{"formula": "Cu6SnO8", "sg": "Fm-3m", "xc": "r²SCAN+U", "electric field gradient (EFG) V_zz at copper nuclei [×10²¹ V/m²]": -2.83, "EFG asymmetry (Cu)": 0.52, "Cu NQCC (absolute value) [MHz]": 15.0, "Cu NQR frequency ν_NQR (highest line) [MHz]": 7.85, "electric field gradient (EFG) V_zz at tin nuclei [×10²¹ V/m²]": 0.058, "EFG asymmetry (Sn)": 0.00}
{"formula": "trirutile ZnTa2O6", "xc": "r²SCAN", "electric field gradient (EFG) V_zz at zinc nuclei [×10²¹ V/m²]": 1.56, "EFG asymmetry (Zn)": 0.65, "Zn NQCC (absolute value) [MHz]": 4.60, "Zn NQR frequency ν_NQR (highest line) [MHz]": 1.29, "electric field gradient (EFG) V_zz at tantalum nuclei [×10²¹ V/m²]": 9.81, "EFG asymmetry (Ta)": 0.43}
{"formula": "LiAc2WO6", "sg": "P21/c", "xc": "r²SCAN+U", "electric field gradient (EFG) V_zz at lithium nuclei [×10²¹ V/m²]": 0.09, "EFG asymmetry (Li)": 0.41, "Li NQCC (absolute value) [MHz]": 0.087, "Li NQR frequency ν_NQR (highest line) [MHz]": 0.045, "electric field gradient (EFG) V_zz at actinium nuclei [×10²¹ V/m²]": -20.2, "EFG asymmetry (Ac)": 0.55}
{"formula": "Li8NpTe6", "sg": "R-3", "xc": "r²SCAN+rVV10", "electric field gradient (EFG) V_zz at tellurium nuclei [×10²¹ V/m²]": -2.71, "EFG asymmetry (Te)": 0.89}
{"formula": "Cs3Np2Br9", "sg": "R-3c", "xc": "r²SCAN+U", "electric field gradient (EFG) V_zz at cesium nuclei [×10²¹ V/m²]": -1.98, "EFG asymmetry (Cs)": 0.13, "Cs NQCC (absolute value) [MHz]": 0.164, "Cs NQR frequency ν_NQR (highest line) [MHz]": 0.035}
{"formula": "La2AgAu3Sn4", "sg": "P-4m2", "xc": "r²SCAN", "electric field gradient (EFG) V_zz at lanthanum nuclei [×10²¹ V/m²]": 4.96, "EFG asymmetry (La)": 0.15, "La NQCC (absolute value) [MHz]": 24.7, "La NQR frequency ν_NQR (highest line) [MHz]": 5.28, "electric field gradient (EFG) V_zz at silver nuclei [×10²¹ V/m²]": -5.10, "EFG asymmetry (Ag)": 0.00}
{"formula": "H2SO5", "sg": "Pbca", "xc": "r²SCAN+rVV10", "electric field gradient (EFG) V_zz at sulfur nuclei [×10²¹ V/m²]": -6.41, "EFG asymmetry (S)": 0.76, "S NQCC (absolute value) [MHz]": 10.8, "S NQR frequency ν_NQR (highest line) [MHz]": 5.88}
{"formula": "RhPd2Pt2", "sg": "R-3m", "xc": "r²SCAN", "electric field gradient (EFG) V_zz at rhodium nuclei [×10²¹ V/m²]": 1.36, "EFG asymmetry (Rh)": 0.00, "electric field gradient (EFG) V_zz at palladium nuclei [×10²¹ V/m²]": -1.32, "EFG asymmetry (Pd)": 0.00, "Pd NQCC (absolute value) [MHz]": 21.0, "Pd NQR frequency ν_NQR (highest line) [MHz]": 6.30}
{"formula": "SrBiRhO6", "sg": "P-31c", "xc": "r²SCAN", "electric field gradient (EFG) V_zz at strontium nuclei [×10²¹ V/m²]": -3.58, "EFG asymmetry (Sr)": 0.13, "Sr NQCC (absolute value) [MHz]": 26.4, "Sr NQR frequency ν_NQR (highest line) [MHz]": 4.39, "electric field gradient (EFG) V_zz at bismuth nuclei [×10²¹ V/m²]": 17.6, "EFG asymmetry (Bi)": 0.18}
{"formula": "Eu(NO3)(OH)2", "sg": "P21", "xc": "r²SCAN+rVV10", "electric field gradient (EFG) V_zz at nitrogen nuclei [×10²¹ V/m²]": -0.76, "EFG asymmetry (N)": 0.83, "N NQCC (absolute value) [MHz]": 0.377, "N NQR frequency ν_NQR (highest line) [MHz]": 0.361}
{"formula": "TaSe4At", "sg": "P-1", "xc": "r²SCAN+rVV10", "electric field gradient (EFG) V_zz at tantalum nuclei [×10²¹ V/m²]": 8.55, "EFG asymmetry (Ta)": 0.49, "Ta NQCC (absolute value) [MHz]": 655, "Ta NQR frequency ν_NQR (highest line) [MHz]": 137, "electric field gradient (EFG) V_zz at astatine nuclei [×10²¹ V/m²]": 94.0, "EFG asymmetry (At)": 0.96}
{"formula": "C5H12ClGaO", "sg": "P21/c", "xc": "r²SCAN+rVV10", "electric field gradient (EFG) V_zz at gallium nuclei [×10²¹ V/m²]": -16.3, "EFG asymmetry (Ga)": 0.47, "Ga NQCC (absolute value) [MHz]": 67.3, "Ga NQR frequency ν_NQR (highest line) [MHz]": 34.9, "electric field gradient (EFG) V_zz at oxygen nuclei [×10²¹ V/m²]": -13.9, "EFG asymmetry (O)": 0.98}
{"formula": "SrZn2InAl", "sg": "I4mm", "xc": "r²SCAN", "electric field gradient (EFG) V_zz at strontium nuclei [×10²¹ V/m²]": 2.00, "EFG asymmetry (Sr)": 0.00, "Sr NQCC (absolute value) [MHz]": 14.8, "Sr NQR frequency ν_NQR (highest line) [MHz]": 2.46, "electric field gradient (EFG) V_zz at zinc nuclei [×10²¹ V/m²]": 2.17, "EFG asymmetry (Zn)": 0.92}
{"formula": "Sc6Ni16Ga7", "sg": "Fm-3m", "xc": "r²SCAN", "electric field gradient (EFG) V_zz at scandium nuclei [×10²¹ V/m²]": 2.20, "EFG asymmetry (Sc)": 0.00, "Sc NQCC (absolute value) [MHz]": 11.7, "Sc NQR frequency ν_NQR (highest line) [MHz]": 2.51}
{"formula": "Mn2Si2O7", "sg": "Cmcm", "xc": "r²SCAN+U", "electric field gradient (EFG) V_zz at silicon nuclei [×10²¹ V/m²]": 3.48, "EFG asymmetry (Si)": 0.79}
{"formula": "LaCH", "sg": "C2/m", "xc": "r²SCAN", "electric field gradient (EFG) V_zz at hydrogen nuclei [×10²¹ V/m²]": -0.13, "EFG asymmetry (H)": 0.59, "H NQCC (absolute value) [MHz]": 0.0086, "H NQR frequency ν_NQR (highest line) [MHz]": 0.0078}